Simulation summary

CuFeRh4Se8 (space group F-43m); r2SCAN; total magnetic moment per atom 0.00 μB/atom
SrAl2SiS6 (space group C2/c); r2SCAN+rVV10; formation energy -1.34 eV/atom
tetragonal silicon disulfide, Si antisite on the S site; r2SCAN with HSE06 band edges (remark: further charges may be stable); unpaired electron count at charge +4 0.00; unpaired electron count at charge +2 0.00; unpaired electron count at charge +1 1; unpaired electron count at charge 0 0.00; unpaired electron count at charge -1 1; unpaired electron count at charge -2 0.00
La3Si2O8Cl (space group C2/c), Cl migration by the vacancy mechanism, charge: -1, path: the easiest; r2SCAN on a learned potential's paths; migration energy ΔE<sub>m</sub> 0.89 eV
trigonal SrCaCuF<sub>6</sub> (space group #163); r2SCAN and HSE06; total (electronic + ionic) dielectric constant 8.0
monoclinic CuCdGaS<sub>3</sub> (space group #8); PBEsol; Debye temperature Θ<sub>D</sub> from the average sound velocity 296.9 K
hexagonal CaLaPd<sub>4</sub>Ge<sub>2</sub> (space group #187); r2SCAN; G-modulus 30.3 GPa; Young's modulus E 80.6 GPa; Poisson coefficient 0.33; calculated density 7.74 g/cm3; bulk modulus (K) 72.9 GPa; universal anisotropy 0.63
monoclinic Cs<sub>2</sub>KRh(CN)<sub>6</sub> (space group #14); r2SCAN (remark: without LO-TO splitting); highest-frequency Γ mode without LO–TO splitting 2221 cm^-1
tetragonal diiron boride; r2SCAN; Bader volume averaged over Fe sites 9.7 Å^3; Bader volume averaged over B sites 8.1 Å^3
hexagonal K<sub>6</sub>CoSe<sub>4</sub> (space group #186); r2SCAN+rVV10; √⟨u_c²⟩ of K at 298 K 0.165 Å; K RMS displacement ⊥ c at 298 K 0.151 Å; √⟨u_c²⟩ of Co at 298 K 0.128 Å; Co RMS displacement ⊥ c at 298 K 0.115 Å; √⟨u_c²⟩ of Se at 298 K 0.137 Å; Se RMS displacement ⊥ c at 298 K 0.127 Å
tetragonal PbZrO<sub>4</sub> (space group #109), p-type conduction; HSE06+SOC; thermoelectric power at 300 K and a carrier density of 1e+18 cm⁻³ 572 μV K⁻¹; thermoelectric power at 300 K and a carrier density of 1e+19 cm⁻³ 374 μV K⁻¹; thermoelectric power at 300 K and a carrier density of 1e+20 cm⁻³ 187 μV K⁻¹; thermoelectric power at 300 K and a carrier density of 1e+21 cm⁻³ 56 μV K⁻¹
rhombohedral BaNi<sub>2</sub>Ga (space group #166); r2SCAN; Im ε<sub>inter</sub> at ħω = 3 eV 8.8; Im ε<sub>inter</sub> at ħω = 5 eV 4.0